Computed values

r2SCAN+SOC run on osmium digermanide (OsGe2) (space group C2/m) (remark: The undoped crystal's own electrons and holes change the coefficient by 10 μV/K or more up to 10²⁰ per cm³ at 300 K, up to 10²⁰ at 600 K and up to 10²¹ at 900 K, and the second set's often at heavier doping and lower temperature too. Those values hang on the overlap, and on giving electrons and holes the same relaxation time. HSE06 gives these bands a gap of 0.22 eV) finished: electrical conductivity divided by relaxation time (undoped, third-best conducting axis, 300 K) = 3.1 ×10¹⁸ per Ω m s, electrical conductivity divided by relaxation time (undoped, third-best conducting axis, 600 K) = 6.5 ×10¹⁸ per Ω m s, electrical conductivity divided by relaxation time (undoped, third-best conducting axis, 900 K) = 11 ×10¹⁸ per Ω m s
r2SCAN+SOC run on 4H-zinc monoselenide finished: a-axis electrical conductivity per relaxation time σ/τ of the undoped material at 900 K = 7.1e-05 ×10¹⁸ per Ω m s, undoped electrical conductivity over relaxation time along the c axis at 900 K = 7.4e-05 ×10¹⁸ per Ω m s
r2SCAN+SOC run on hexagonal zirconium(II) oxide (space group P-62m) (remark: The undoped crystal's own electrons and holes change the coefficient by 10 μV/K or more up to 10²⁰ per cm³ at 300 K, up to 10²¹ at 600 K and up to 10²¹ at 900 K, and the second set's often at heavier doping and lower temperature too. Those values hang on the overlap, and on giving electrons and holes the same relaxation time. r2SCAN can close a real gap. HSE06 gives these bands no gap) finished: a-axis electrical conductivity per relaxation time σ/τ of the undoped material at 300 K = 15 ×10¹⁸ per Ω m s, a-axis electrical conductivity per relaxation time σ/τ of the undoped material at 600 K = 16 ×10¹⁸ per Ω m s, a-axis electrical conductivity per relaxation time σ/τ of the undoped material at 900 K = 18 ×10¹⁸ per Ω m s, undoped electrical conductivity over relaxation time along the c axis at 300 K = 9.4 ×10¹⁸ per Ω m s, undoped electrical conductivity over relaxation time along the c axis at 600 K = 11 ×10¹⁸ per Ω m s, undoped electrical conductivity over relaxation time along the c axis at 900 K = 14 ×10¹⁸ per Ω m s
HSE06+SOC run on NbAs (space group I41md) finished: electrical conductivity per relaxation time σ/τ of the undoped material at 300 K = 16 ×10¹⁸ per Ω m s, electrical conductivity per relaxation time σ/τ of the undoped material at 600 K = 31 ×10¹⁸ per Ω m s, electrical conductivity per relaxation time σ/τ of the undoped material at 900 K = 46 ×10¹⁸ per Ω m s
HSE06+SOC run on ordered W0.25Mo0.75Te0.5Se1.5 (space group P3m1) finished: electrical conductivity per relaxation time σ/τ of the undoped material at 600 K = 0.0033 ×10¹⁸ per Ω m s, electrical conductivity per relaxation time σ/τ of the undoped material at 900 K = 0.075 ×10¹⁸ per Ω m s
HSE06+SOC run on VBa4N4 (space group P-1) finished: electrical conductivity divided by relaxation time (undoped, third-best conducting axis, 300 K) = 0.0014 ×10¹⁸ per Ω m s, electrical conductivity divided by relaxation time (undoped, third-best conducting axis, 600 K) = 0.12 ×10¹⁸ per Ω m s, electrical conductivity divided by relaxation time (undoped, third-best conducting axis, 900 K) = 0.56 ×10¹⁸ per Ω m s
HSE06+SOC run on Ba2CdAs2 (space group Cmc21) finished: electrical conductivity per relaxation time σ/τ of the undoped material at 600 K = 0.00013 ×10¹⁸ per Ω m s, electrical conductivity per relaxation time σ/τ of the undoped material at 900 K = 0.0066 ×10¹⁸ per Ω m s
r2SCAN+SOC run on ordered Cd0.75Zn0.25O (space group Cmmm) (remark: The undoped crystal's own electrons and holes change the coefficient by 10 μV/K or more up to 10¹⁹ per cm³ at 300 K, up to 10²⁰ at 600 K and up to 10²⁰ at 900 K, and the second set's often at heavier doping and lower temperature too. Those values, of which some even have their sign reversed, hang on the gap, and on giving electrons and holes the same relaxation time. r2SCAN usually makes a gap too narrow. HSE06 gives these bands a gap of 0.92 eV) finished: electrical conductivity per relaxation time σ/τ of the undoped material at 300 K = 0.27 ×10¹⁸ per Ω m s, electrical conductivity per relaxation time σ/τ of the undoped material at 600 K = 1.9 ×10¹⁸ per Ω m s, electrical conductivity per relaxation time σ/τ of the undoped material at 900 K = 4.7 ×10¹⁸ per Ω m s
HSE06+SOC run on Tl3BSe3 (space group P21/m) finished: electrical conductivity per relaxation time σ/τ of the undoped material at 600 K = 0.00016 ×10¹⁸ per Ω m s, electrical conductivity per relaxation time σ/τ of the undoped material at 900 K = 0.010 ×10¹⁸ per Ω m s
r2SCAN+SOC run on Cd2MgO3 (space group P-3m1) (remark: The undoped crystal's own electrons and holes change the coefficient by 10 μV/K or more up to 10¹⁸ per cm³ at 900 K, and the second set's often at heavier doping and lower temperature too. Those values hang on the gap, and on giving electrons and holes the same relaxation time. r2SCAN usually makes a gap too narrow. HSE06 gives these bands a gap of 2.08 eV) finished: a-axis electrical conductivity per relaxation time σ/τ of the undoped material at 900 K = 0.0096 ×10¹⁸ per Ω m s, undoped electrical conductivity over relaxation time along the c axis at 900 K = 0.011 ×10¹⁸ per Ω m s
r2SCAN+SOC run on IrYSi3 (space group I4mm) (remark: The undoped crystal's own electrons and holes change the coefficient by 10 μV/K or more up to 10²¹ per cm³ at 300 K, up to 10²¹ at 600 K and up to 10²¹ at 900 K, and the second set's often at heavier doping and lower temperature too. Those values hang on the overlap, and on giving electrons and holes the same relaxation time. HSE06 gives these bands no gap) finished: electrical conductivity per relaxation time σ/τ of the undoped material at 300 K = 340 ×10¹⁸ per Ω m s, electrical conductivity per relaxation time σ/τ of the undoped material at 600 K = 340 ×10¹⁸ per Ω m s, electrical conductivity per relaxation time σ/τ of the undoped material at 900 K = 340 ×10¹⁸ per Ω m s
r2SCAN+SOC run on Rb2LiAlBi2 (space group Ibam) (remark: The undoped crystal's own electrons and holes change the coefficient by 10 μV/K or more up to 10¹⁸ per cm³ at 600 K and up to 10¹⁹ at 900 K, and the second set's often at heavier doping and lower temperature too. Those values hang on the gap, and on giving electrons and holes the same relaxation time. r2SCAN usually makes a gap too narrow. HSE06 gives these bands a gap of 0.55 eV) finished: undoped electrical conductivity over relaxation time along the c axis at 300 K = 4.2e-05 ×10¹⁸ per Ω m s, undoped electrical conductivity over relaxation time along the c axis at 600 K = 0.023 ×10¹⁸ per Ω m s, undoped electrical conductivity over relaxation time along the c axis at 900 K = 0.30 ×10¹⁸ per Ω m s
r2SCAN+SOC run on SnGe2Si (space group I-42d) (remark: The undoped crystal's own electrons and holes change the coefficient by 10 μV/K or more up to 10¹⁸ per cm³ at 600 K and up to 10¹⁹ at 900 K, and the second set's often at heavier doping and lower temperature too. Those values, of which some even have their sign reversed, hang on the gap, and on giving electrons and holes the same relaxation time. r2SCAN usually makes a gap too narrow. HSE06 gives these bands a gap of 0.92 eV) finished: a-axis electrical conductivity per relaxation time σ/τ of the undoped material at 300 K = 3.3e-05 ×10¹⁸ per Ω m s, a-axis electrical conductivity per relaxation time σ/τ of the undoped material at 600 K = 0.032 ×10¹⁸ per Ω m s, a-axis electrical conductivity per relaxation time σ/τ of the undoped material at 900 K = 0.42 ×10¹⁸ per Ω m s, undoped electrical conductivity over relaxation time along the c axis at 300 K = 2.9e-05 ×10¹⁸ per Ω m s, undoped electrical conductivity over relaxation time along the c axis at 600 K = 0.027 ×10¹⁸ per Ω m s, undoped electrical conductivity over relaxation time along the c axis at 900 K = 0.36 ×10¹⁸ per Ω m s
r2SCAN+SOC run on Ag2CdSiTe2Se2 (space group Fmm2) (remark: The undoped crystal's own electrons and holes change the coefficient by 10 μV/K or more up to 10¹⁸ per cm³ at 600 K and up to 10¹⁹ at 900 K, and the second set's often at heavier doping and lower temperature too. Those values, of which some even have their sign reversed, hang on the gap, and on giving electrons and holes the same relaxation time. r2SCAN usually makes a gap too narrow. HSE06 gives these bands a gap of 0.91 eV) finished: a-axis electrical conductivity per relaxation time σ/τ of the undoped material at 300 K = 0.00031 ×10¹⁸ per Ω m s, a-axis electrical conductivity per relaxation time σ/τ of the undoped material at 600 K = 0.072 ×10¹⁸ per Ω m s, a-axis electrical conductivity per relaxation time σ/τ of the undoped material at 900 K = 0.57 ×10¹⁸ per Ω m s, b-axis electrical conductivity per relaxation time σ/τ of the undoped material at 300 K = 0.00023 ×10¹⁸ per Ω m s, b-axis electrical conductivity per relaxation time σ/τ of the undoped material at 600 K = 0.050 ×10¹⁸ per Ω m s, b-axis electrical conductivity per relaxation time σ/τ of the undoped material at 900 K = 0.37 ×10¹⁸ per Ω m s
HSE06+SOC run on Cu2CdGeTe2S2 (space group Fmm2) finished: a-axis electrical conductivity per relaxation time σ/τ of the undoped material at 600 K = 0.0052 ×10¹⁸ per Ω m s, a-axis electrical conductivity per relaxation time σ/τ of the undoped material at 900 K = 0.12 ×10¹⁸ per Ω m s, b-axis electrical conductivity per relaxation time σ/τ of the undoped material at 600 K = 0.0025 ×10¹⁸ per Ω m s, b-axis electrical conductivity per relaxation time σ/τ of the undoped material at 900 K = 0.055 ×10¹⁸ per Ω m s, undoped electrical conductivity over relaxation time along the c axis at 600 K = 0.0030 ×10¹⁸ per Ω m s, undoped electrical conductivity over relaxation time along the c axis at 900 K = 0.062 ×10¹⁸ per Ω m s
r2SCAN+SOC run on AuOF (space group R-3) (remark: The holes are so heavy that they may hop rather than move in bands, which the calculation assumes) finished: electrical conductivity per relaxation time σ/τ of the undoped material at 900 K = 9.4e-05 ×10¹⁸ per Ω m s